Simulation summary

## Sr$_{2}$PoBr$_{2}$ in P-3m1
r2SCAN+rVV10 results
cell volume V: 178.9 Å³
number of formula units Z: 1